NpFe2Si2 [No. 139] | SCAN+rVV10 | calculated energy band gap 0.00 eV
FrCuS [Cmcm] | HSE06 | calculated energy band gap 2.60 eV
Zn2Ge [No. 225] | rSCAN | calculated energy band gap 0.00 eV
CaMnZr2N4 [Cmcm] | HSE06 | calculated energy band gap 0.38 eV